First-principles data

1. SrCaZnF6 (P-31c): DFT (r2SCAN) energy offset between the first and second valence bands 0.00 eV
2. YbTiF6 (P-1): r2SCAN+U calculated electronic band gap 0.00 eV